{"compound": "Y7TiW7SiO32", "space_group": "P1, triclinic", "method": "r2SCAN+U", "remark": "the magnetic order is undecided", "maximum local magnetic moment [μ_B]": 0.44, "net magnetization [T]": 0.06, "ferromagnetic stabilization energy relative to the lowest competing magnetic order [meV per magnetic atom]": -0.8}